Computed values

formula; space group; theory; result
rhombohedral LaPt9In2; R-3m, No. 166; r²SCAN; "ε_2^inter(0.5 eV) 80; ε_2^inter(0.75 eV) 58; ε_2^inter(1 eV) 54; ε_2^inter(1.25 eV) 40; ε_2^inter(1.5 eV) 36; ε_2^inter(2 eV) 30"
tetragonal NpOSe; P4/nmm, No. 129; r²SCAN; "ε_2^inter(3 eV) 7.7; ε_2^inter(5 eV) 4.3"
V12Rh3Pt; Pmmm; r²SCAN; "ε_2^inter(3 eV) 17; ε_2^inter(5 eV) 9.3"
ScHfFe2; P4/mmm; r²SCAN; "ε_2^inter(0.5 eV) 41; ε_2^inter(0.75 eV) 31; ε_2^inter(1 eV) 33; ε_2^inter(1.25 eV) 35; ε_2^inter(1.5 eV) 33; ε_2^inter(2 eV) 22"
monoclinic LaIrC2; Cc, No. 9; r²SCAN; "ε_2^inter(0.5 eV) 6.8; ε_2^inter(0.75 eV) 6.5; ε_2^inter(1 eV) 9.0; ε_2^inter(1.25 eV) 7.3; ε_2^inter(1.5 eV) 7.9; ε_2^inter(2 eV) 19"
tetragonal Mg5AuGa4; P4/mmm, No. 123; r²SCAN; "ε_2^inter(0.5 eV) 138; ε_2^inter(0.75 eV) 44; ε_2^inter(1 eV) 20; ε_2^inter(1.25 eV) 9.9; ε_2^inter(1.5 eV) 9.3; ε_2^inter(2 eV) 4.7"
tetragonal Sc3Mg2Ru; P4/mmm, No. 123; r²SCAN; "ε_2^inter(0.5 eV) 65; ε_2^inter(0.75 eV) 56; ε_2^inter(1 eV) 28; ε_2^inter(1.25 eV) 21; ε_2^inter(1.5 eV) 23; ε_2^inter(2 eV) 16"
tetragonal Sr2Rh4GaAs3; P-4m2, No. 115; r²SCAN; "ε_2^inter(0.5 eV) 71; ε_2^inter(0.75 eV) 46; ε_2^inter(1 eV) 35; ε_2^inter(1.25 eV) 26; ε_2^inter(1.5 eV) 23; ε_2^inter(2 eV) 13"